According to PBEsol, hafnium iridium gold silicide (Hf4IrAuSi4) (P4/m) has a conventional cell volume (10 atoms) of 162.4 Å³.
According to r²SCAN, Y6Mg23Co intermetallic (Fm-3m) has a conventional cell volume of 2915 Å³ and a number of atoms in the cell of 120.
According to PBE, Ca2HgB2O6 (R-3m) has a conventional cell volume (hexagonal axes) of 420.9 Å³ and a number of formula units Z of 3.
According to r²SCAN, Ba2Sb2Te5 (P21) has a conventional cell volume of 1374 Å³, a number of atoms in the cell of 36 and a volume per atom of 38.17 Å³.
According to HSE06+D3(BJ), Hf6Te3Se (Amm2) has a conventional cell volume of 443.1 Å³ and a number of formula units Z of 2.
According to r2SCAN+rVV10, Ba2AgTl4Al3 intermetallic (P-4m2) has a conventional cell volume (Z = 1) of 270.3 Å³ and a volume per atom of 27.03 Å³.
At the PBEsol level, hexagonal close-packed Zn shows a conventional cell volume (2 atoms) of 28.15 Å³ and a volume per atom of 14.08 Å³.
According to r2SCAN+U+rVV10, Co3TeO5 (I4/mmm) has a conventional cell volume of 400.0 Å³ and a number of formula units Z of 4.
At the r2SCAN+rVV10 level, Hg2(S3)(SO4) (P2_1/m) shows a conventional cell volume (Z = 2) of 359.8 Å³ and a volume per atom of 17.99 Å³.
At the MACE-MPA-0 (machine-learned potential) level, PtLiAu2 (P2/m) shows a conventional cell volume of 197.6 Å³ and a number of formula units Z of 3.
At the r²SCAN level, lithium gallium arsenide (LiGaAs) (P6_3/mmc) shows a conventional cell volume (Z = 2) of 102.8 Å³ and a volume per atom of 17.13 Å³.
At the PET-MAD-S 1.6 (machine-learned potential) level, PbSi3Ge4 (P3m1) shows a conventional cell volume (8 atoms) of 190.9 Å³ and a volume per atom of 23.86 Å³.
At the r²SCAN level, Mg2ZnBN3 (P6_3/mmc) shows a conventional cell volume (14 atoms) of 169.3 Å³ and a volume per atom of 12.09 Å³.
According to PBE, MgPd2Sb (Fm-3m) has a conventional cell volume of 281.1 Å³, a number of formula units Z of 4 and a volume per atom of 17.57 Å³.
According to EAM (force field), NiCu intermetallic (C2) has a conventional cell volume (Z = 8) of 181.4 Å³ and a volume per atom of 11.34 Å³.
At the OFR2 level, ErCu4Zn intermetallic (F-43m) shows a conventional cell volume of 339.8 Å³, a number of atoms in the cell of 24 and a volume per atom of 14.16 Å³.
According to r²SCAN, CuSeO3 (P-1) has a conventional cell volume of 406.2 Å³, a number of formula units Z of 6 and a volume per atom of 13.54 Å³.
According to PBEsol, NbCo2Ag (Fm-3m) has a conventional cell volume (Z = 4) of 210.9 Å³.
At the PBE level, lutetium tantalum oxide (Lu4Ta2O11) (Cm) shows a conventional cell volume of 421.6 Å³, a number of formula units Z of 2 and a volume per atom of 12.40 Å³.
At the r2SCAN0 level, magnesium cadmium zinc selenide (Mg2CdZnSe4) (Pmm2) shows a conventional cell volume of 205.9 Å³ and a number of formula units Z of 1.
According to r²SCAN, TiAu4 intermetallic (I4/m) has a conventional cell volume of 169.5 Å³ and a number of formula units Z of 2.
According to r²SCAN, SrNi3 intermetallic (R-3m) has a conventional cell volume (hexagonal axes) of 554.4 Å³ and a number of formula units Z of 9.
According to r2SCAN+SOC, Hg3PbS3Te (Pmn2_1) has a conventional cell volume (Z = 2) of 453.8 Å³.
According to r²SCAN, TiVAl2 intermetallic (I4/mmm) has a conventional cell volume (8 atoms) of 120.2 Å³ and a volume per atom of 15.02 Å³.